- La6MgSn (P4/mmm): DFT-r2SCAN energy above the ground-state hull 31 meV atom⁻¹, cohesive energy Ec 3.86 eV/atom, total DOS at the Fermi energy 1.32 per eV per atom, unrenormalised electronic heat capacity coefficient 24.88 mJ/(mol K²), ρ 6.14 g/cc
- D022 vanadium trialuminide (VAl3): PBEsol+DMFT electronic specific-heat coefficient γ 3.064 mJ/(mol K²)
- Sc6IrGa3 intermetallic (#11): DFT-r2SCAN energy above the ground-state hull 76 meV atom⁻¹, cohesive energy Ec 4.63 eV/atom, total DOS at the Fermi energy 0.50 per eV per atom, unrenormalised electronic heat capacity coefficient 11.8 mJ/(mol K²), ρ 5.79 g/cc, formation energy E_f calculated with spin–orbit coupling (SOC) -0.644 eV/atom
- copper chromium telluride Cu2CrTe4 (#121): r2SCAN+rVV10 energy above the ground-state hull 193 meV atom⁻¹, cohesive energy Ec 3.18 eV/atom, total DOS at the Fermi energy 0.40 per eV per atom, unrenormalised electronic heat capacity coefficient 6.58 mJ/(mol K²), ρ 6.21 g/cc, formation energy E_f calculated with spin–orbit coupling (SOC) -0.032 eV/atom
- CaNi5 intermetallic (#191): r2SCAN, harmonic upper bound over lower bound of the lowest forbidden phonon frequency range (DFT-r2SCAN, 1 if there is none) 1, zero-point energy (r2SCAN) 34.3 meV atom⁻¹, r2SCAN phonon entropy Sph(298 K) 183.6 J/(mol K)
- Ba2Ge4Te3Se7 (R32): r2SCAN+rVV10, harmonic, at constant volume r2SCAN harmonic phonon heat capacity at 298 K 381 J/(mol K)
- Ni2AgAl3 intermetallic (#123): PBEsol+DMFT electronic specific-heat coefficient γ 4.398 mJ/(mol K²)
- Ta2Mn3Fe intermetallic (#166): DFT-r2SCAN cohesive energy Ec 5.11 eV/atom, total DOS at the Fermi energy 0.89 per eV per atom, unrenormalised electronic heat capacity coefficient 12.66 mJ/(mol K²), ρ 11.86 g/cc, formation energy E_f calculated with spin–orbit coupling (SOC) -0.072 eV/atom